Calculated properties

We ran DFT (PBEsol) on AlIn<sub>2</sub>P<sub>2</sub>As in P-3m1 and found that its unit cell volume is 117.4 Å³ and its number of atoms in the cell is 6.
We ran r2SCAN+rVV10 on IrCa<sub>3</sub>O<sub>5</sub> in Pnnm and found that its unit cell volume (Z = 4) is 450.0 Å³ and its volume per atom is 12.50 Å³.
We ran r2SCAN meta-GGA on rubidium fluoroborate in I4<sub>1</sub>/amd and found that its unit cell volume is 355.0 Å³, its number of formula units Z is 4 and its volume per atom is 14.79 Å³.
When zinc-blende hafnium(IV) carbide is calculated with DFT (PBE), the unit cell volume is 129.2 Å³, the number of formula units Z is 4 and the volume per atom is 16.15 Å³.
When AlYBi<sub>2</sub>O<sub>6</sub> in P4/mmm is calculated with CHGNet 0.3.0 (machine-learned potential), the unit cell volume is 137.4 Å³ and the number of formula units Z is 1.
We ran r2SCAN meta-GGA on Ca(OH)<sub>2</sub>·H<sub>2</sub>O in Pm and found that its unit cell volume (Z = 1) is 69.36 Å³.
When K4Pt2Se3S in C2 is calculated with r2SCAN+SOC, the unit cell volume is 527.4 Å³, the number of formula units Z is 2 and the volume per atom is 26.37 Å³.
We ran MACE-MPA-0 (machine-learned potential) on NiPdCo<sub>3</sub> in Cmcm and found that its unit cell volume is 240.2 Å³, its number of formula units Z is 4 and its volume per atom is 12.01 Å³.
When scandium orthoaluminate in Pmc2<sub>1</sub> is calculated with PET-OMat-S (machine-learned potential), the unit cell volume (Z = 2) is 103.4 Å³.
We ran PBEsol+D3(BJ) on Ga<sub>4</sub>P<sub>2</sub>AsSb in Cm and found that its unit cell volume is 359.1 Å³, its number of formula units Z is 2 and its volume per atom is 22.45 Å³.
We ran DFT (PBE) on SrRu2As2 in I4/mmm and found that its unit cell volume (Z = 2) is 200.9 Å³.
We ran HSE06 hybrid DFT on Zr2NbIr in Ama2 and found that its unit cell volume (16 atoms) is 297.8 Å³ and its volume per atom is 18.61 Å³.
We ran r2SCAN meta-GGA on InScLu in P6<sub>3</sub>/mmc and found that its unit cell volume (6 atoms) is 146.6 Å³.
We ran MACE-MPA-0 (machine-learned potential) on NbIrCuPt in Pmmm and found that its unit cell volume (4 atoms) is 59.25 Å³.
We ran r2SCAN meta-GGA on VCaLiO<sub>4</sub> in Cmcm and found that its unit cell volume (28 atoms) is 356.7 Å³ and its volume per atom is 12.74 Å³.
When GdCsSeS in P2/m is calculated with r2SCAN0, the unit cell volume is 252.5 Å³ and the number of formula units Z is 2.